DFT results

r2SCAN predicts that the (102) surface of NbMnCo2 in P4/mmm has a vacuum work function of 4.33 eV. r2SCAN+rVV10 with HSE06 band edges predicts that the cubic CuBr (110)/spinel ZnCr$_{2}$O$_{4}$ (110) interface, coincidence cell 2 has a valence band offset of CuBr with respect to ZnCr$_{2}$O$_{4}$ of 1.33 eV and a conduction band offset of CuBr with respect to ZnCr$_{2}$O$_{4}$ of -0.735 eV. Boltzmann equation in r2SCAN gives Ca2Zr3O8 in C2/m a r2SCAN BTE coherent share of κ$_{lat}$ at 300 K of 5.81 %, a r2SCAN Boltzmann-transport lattice thermal conductivity anisotropy (highest/lowest direction) at 300 K of 1.65, a lattice thermal conductivity along the least conductive direction at 300 K (r2SCAN) of 4.69 W/mK, a r2SCAN BTE mode-averaged phonon linewidth normalized by frequency at 300 K of 2.06 % and a direction-averaged lattice contribution to the thermal conductivity at 300 K from Boltzmann transport theory at the r2SCAN level of 6.34 W/mK. r2SCAN gives Ba$_{2}$Cd$_{3}$Bi$_{4}$ in No. 64 an elongation of the equilibrium crystal shape of 1.04, an equilibrium crystal shape (ECS) flatness of 1.035, an area-weighted mean surface energy from the Wulff construction of 0.42 J m-2, a formation energy of a 5 nm nanoparticle of -0.482 eV/atom and a sphericity of the equilibrium crystal shape of 0.95. r2SCAN predicts that BaPdO$_{2}$ in No. 63 has a splitting of the top two valence bands of 0.52 eV. HSE06 + spin-orbit coupling predicts that holes in BaCa2In6O12 in P-6 has a Seebeck coefficient at 900 K and a carrier concentration of 1e+18 cm⁻³ of 868 uV/K, a Seebeck coefficient at 900 K and a carrier concentration of 1e+19 cm⁻³ of 670 uV/K, a Seebeck coefficient at 900 K and a carrier concentration of 1e+20 cm⁻³ of 472 uV/K and a Seebeck coefficient at 900 K and a carrier concentration of 1e+21 cm⁻³ of 276 uV/K. LDA predicts that ferrocene (C$_{10}$H$_{10}$Fe) in No. 14 (at 4 GPa) has a theoretical E$_{g}$^dir of 2.573 eV. r2SCAN+rVV10+SOC gives the (101) surface of Sc4IrBi2 in I4/mcm (12.3 Å film) a N(E) within ~0.2 eV of E$_{F}$ of 0.577 states/eV per atom.